Computed values

r²SCAN predicts that Ti4Cu3Zn2 (C2/m) has a resistivity times mean free path along worst axis of 27.6 ×10⁻¹⁶ Ω m². r2SCAN+rVV10 gives SrPd3Bi3 (P6_3/m) a resistivity times mean free path along worst axis of 30.6 ×10⁻¹⁶ Ω m².